With MACE-MPA-0 (machine-learned potential), we obtain for rhombohedral ZrHfN2 (space group R-3m, #166) a cell volume (hexagonal axes) of 143.4 Å³, a number of atoms in the cell of 12 and a volume per atom of 11.95 Å³.
With PBEsol, we obtain for Rb2KNb3O9 (space group P3m1) a volume of the conventional unit cell of 198.3 Å³ and a number of formula units Z of 1.
With r²SCAN, we obtain for tetragonal Sc2Mo3GeB2 (space group I4cm, #108) a cell volume of 453.8 Å³ and a number of formula units Z of 4.
Calculations on monoclinic Rb2LaLuS4 (space group C2/m, #12) with PBE yield a unit cell volume (Z = 2) of 460.3 Å³.